When Mo₃Co₃Ge₂P (P6̄2m, #189) is calculated with PBE, the total spin moment is 2.26 μB/formula unit.
We ran LDA on V₂CoRu (Fm3̄m, #225) and found that its total spin moment is 2.1 μB/formula unit.
We ran optB86b-vdW+SOC on wolframite-type FeMoO₄ (remark: other calculations of this phase find no net moment) and found that its total spin moment is 4.00 μB/formula unit.
We ran PBE on CaMg₄Co (Cmmm, #65) and found that its total spin moment is 0.46 μB/formula unit.
When Bi2Te3-type In₂Te₃ (R3̄m, #166) is calculated with r2SCAN+rVV10, the total spin moment is 0.00 μB/formula unit.
When Fe5B3 (I4/mcm) is calculated with r2SCAN, the total spin moment is 11.56 μB/formula unit.
When GdIr2Si2 (I4/mmm) is calculated with LDA, the total spin moment is 0.00 μB/formula unit.
When SmRh2Ge2 (I4/mmm) is calculated with r2SCAN (remark: 4f moments left out), the total spin moment is 0.00 μB/formula unit.
When Eu₂SnS₄ (Ama2, #40) is calculated with PBE, the total spin moment is 14.0 μB/formula unit.
When TlCuRh2Se4 (R3m) is calculated with r2SCAN+rVV10, the total spin moment is 0.00 μB/formula unit.
We ran HSE06 on In₄Sb₃P (P4̄3m, #215) and found that its total spin moment is 0.00 μB/formula unit.
We ran r2SCAN+rVV10 on YBO3 (Cmcm) and found that its total spin moment is 0.00 μB/formula unit.
We ran HSE06 on SnGe₇O₁₆ (Pmmm, #47) and found that its total spin moment is 0.00 μB/formula unit.
We ran r2SCAN+U on PbMnCl₄ (I4₁/a, #88) and found that its total spin moment is 0.00 μB/formula unit.
When Zn₁₅Sn(CN₂)₁₆ (C2, #5) is calculated with r2SCANh, the total spin moment is 0.00 μB/formula unit.
We ran r2SCAN on Hf2VAl3 (P63/mmc) and found that its total spin moment is 2.05 μB/formula unit.